Simulation summary

compound & space group & system & method & VBM depth below vacuum [eV] \\
\hline
AgSb2F12(100) surface & #2 & F-terminated, with 2 F beneath, from the bulk band edges & r2SCAN+rVV10 & 10.11 \\
LiLa2OsO6 & P21/c & (001) surface, ending in half a plane of La2O2 over 2 O, LiOs, 2 O, La2O2 and 2 O, from the bulk band edges & r2SCAN & 3.10 \\
Dion–Jacobson layered perovskite CsSr2Nb3O10(101) surface & - & terminated by half a layer of O, with O and Sr beneath, from the bulk band edges & r2SCAN & 5.92 \\
Sr5Mo2N7(001) surface & #2 & Mo-terminated, with N beneath, from the bulk band edges & r2SCAN & 3.57 \\